PBEsol predicts that corundum-type In2O3 (remark: doubtful) has an εs of 12.8.